First-principles data

wurtzite ZnO, Va(Zn)–Na(Zn)
functional: PBE0
metastable charge-state transition level (-1/-2) referenced to the VBM: 1.58 eV

m-HfO2, La(Hf)–Ba(Hf)
functional: r2SCAN
metastable charge-state transition level (-2/-3) referenced to the VBM: 1.02 eV